First-principles data

[r2SCAN+rVV10] Mg3CdS4 (space group #65): magnetic moment = 0.00 μB per formula unit
[r2SCAN+U] LiBeTiF7 (space group #198): magnetic moment = 0.00 μB per formula unit